HSE06 gives Pt4Pd3Al [I4/mmm] a lowest optical phonon at the zone centre (negative if imaginary) of 74.71 cm⁻¹.
r²SCAN gives Pd2Cu3Ga8 [Cmmm] a volume of 16 Å³/atom.
r²SCAN gives Rb incorporated on the Ba sublattice in Ruddlesden-Popper barium orthostannate (on 1 of 10 sublattice sites) a lattice constant a of 4.164 Å, a lattice constant c of 13.34 Å, a mean distance from the doped site to its 9 nearest neighbours of 2.971 Å and a change in volume per atom of 0.496 %.
r²SCAN+U gives CoPtTaO6 [P42nm] an energy above hull of 46 meV/atom, a density of 9.37 g/cm³ and a formation energy with spin-orbit coupling of -1.788 eV/atom.
QSGW gives cadmium diarsenide [I4122] a least direct gap by QSGW of 1.54 eV.
optPBE-vdW gives Pb2CdHgSe4 [P3m1] (remark: doubtful) a hole mass (harmonic mean over directions) of 0.233 m_e.
HSE06 predicts that a neutral Te vacancy in CuTe2Se2 [P-1] (pure-element reservoirs, 30-atom supercell) (remark: doubtful: it includes the strain energy of another functional's geometry) has a formation energy of 0.0 eV.
r²SCAN predicts that Sc2CoPdC [P4/mmm] has an elastic constant (C11) of 258 GPa, an elastic constant (C12) of 61.1 GPa, an elastic constant (C13) of 61.3 GPa, an elastic constant (C33) of 360 GPa, an elastic constant (C44) of 42.5 GPa and an elastic constant (C66) of 51.1 GPa.
r²SCAN+D4 predicts that LiSb2Te4 [R-3m] has a formation energy of -0.3 eV/atom.
r²SCAN predicts that Hf3ZrC2Se2 [P3m1] has an electrons per atom (filled shells, Hf 5d) of 3.0, an electrons per atom (filled shells, Zr 4d) of 3.0, a band centre from the Fermi level (filled shells, Zr 4d) of -3.50 eV, an electrons per atom (filled shells, C 2p) of 3.4, a band centre from the Fermi level (filled shells, C 2p) of -3.93 eV and an electrons per atom (filled shells, Se 4p) of 4.5.
HSE06 gives Mg_{i} migration in zinc-blende boron nitride (q=+2) a migration barrier (in all three dimensions) of 1.30 eV.
r²SCAN predicts that Lu2WO6 [P212121] has an energy above hull of 25 meV/atom, a cohesive energy of 7.00 eV/atom, a density of 9.34 g/cm³ and a formation energy with spin-orbit coupling of -3.248 eV/atom.
r²SCAN predicts that CoNi2Ga [P4/mmm] (cell parameters taken from PtNi2Ga) has a mean distance to the nearest neighbour of 2.589 Å and a mean distance from the Co site to its 12 nearest neighbours of 2.605 Å.
r²SCAN gives TiSnGeO6 [P-31c] a hole mass (in the ab plane) of 10 m_e and a hole mass (along c) of 0.93 m_e.
r²SCAN predicts that Pd5As [C2/m] has a calculated band gap of 0.0 eV. Measurements on Pd5As (complex) find a band gap of 0 eV (a metal, no gap).
r²SCAN with HSE06 band edges gives Er incorporated on the La sublattice in La2MgNiO6 [R-3] (remark: further charges may be stable; 4f levels left out) a transition level above valence band (+2/0) of 0.28 eV and a transition level below conduction band (+2/0) of 2.40 eV.
rigid-ion Morse (force field) gives ZrGeO4 [I41/a] (+1.6% biaxial strain in the (100) plane, other dimensions held) a lowest optical phonon at the zone centre (negative if imaginary) of 154.2 cm⁻¹.
r²SCAN gives Na3Bi2MnS6 [C2/m] an energy above hull of 48 meV/atom, a cohesive energy of 3.32 eV/atom, a density of 4.57 g/cm³ and a formation energy with spin-orbit coupling of -0.860 eV/atom.
PBEsol gives UCoSb [F-43m] a net magnetic moment of 0.7 μB/atom.
HSE06 gives CsTaMoSe2S2 [Pmm2] a calculated least direct gap of 1.49 eV and a calculated band gap with spin-orbit coupling of 1.30 eV.
an optimally tuned hybrid (PBE-based) gives chalcopyrite silver gallium selenide a tuned share of exact exchange at short range of 30.9 % and a spread of the Wannier function that it's tuned on of 2.47 Å².
r²SCAN shifted to the HSE06 gap predicts that AgPH2Se4 [P1] has a refractive index at 589 nm (at 27° from b) of 2.47, a refractive index at 589 nm (at 41° from a) of 2.58 and a refractive index at 589 nm (at 57° from c) of 2.73.
r²SCAN gives Mo6Fe3RhN2 [P21] an electrons per atom (filled shells, N 2p) of 4.0 and a band centre from the Fermi level (filled shells, N 2p) of -6.46 eV.
PBEsol gives BaSrRh4Ge2As2 [Amm2] a bulk modulus of 73 GPa.